Calculated properties

We ran DFT (PBE) on La2TeI2 in P-3m1 and found that its crystal density is 5.15 g/cm3, its energy relative to competing phases is -29 meV/atom, its cohesive energy is 4.23 eV atom⁻¹ and its total DOS at the Fermi energy is 0.57 per eV per atom.